DFT results

When the random-alloy phase of Cr₀.₇₅Ta₀.₂₅B₂ (No. 191) is calculated with DFT (r2SCAN), the site-averaged size of the atomic-sphere spin moment on chromium is 2.03 μ_B.
When the random-alloy phase of HfRh₀.₂₃₃Co₀.₇₆₇ (No. 221) is calculated with DFT (r2SCAN), the site-averaged size of the atomic-sphere spin moment on hafnium is 0.11 μ_B, the site-averaged size of the atomic-sphere spin moment on cobalt is 1.52 μ_B and the site-averaged size of the atomic-sphere spin moment on rhodium is 0.32 μ_B.